Computed values

1. a-Sn13Ge18Sb6Se63: r2SCAN+rVV10 (remark: a learned potential made the glass) harmonic phonon specific heat at 100 K 0.208 kJ/(kg K), harmonic phonon specific heat at 150 K 0.245 kJ/(kg K), harmonic phonon specific heat at 200 K 0.263 kJ/(kg K), harmonic phonon specific heat at 250 K 0.272 kJ/(kg K), harmonic phonon specific heat at 300 K 0.278 kJ/(kg K), harmonic phonon specific heat at 400 K 0.284 kJ/(kg K)
2. Ba2MgIn6 in P-3m1: r²SCAN Ba 5p electron count per atom (filled states) 5.9, mean energy of the filled barium 5p states measured from the Fermi level -13.79 eV, In 5s electron count per atom (filled states) 1.3, mean energy of the filled indium 5s states measured from the Fermi level -5.03 eV, In 5p electron count per atom (filled states) 2.3, mean energy of the filled indium 5p states measured from the Fermi level -2.30 eV